| formula | symmetry | functional | ΔHf [eV atom⁻¹] |
|---|---|---|---|
| In6GaN7 | R-3 | HSE06 | 0.26 |
| V3NiRu2 | Cmmm | r2SCAN | -0.24 |
| Mg2Cd2S2TeSe | Pm | PET-OMat-S (machine-learned potential) | -0.90 |
| Sc5Ni9Si7 | P-6 | r2SCAN | -0.82 |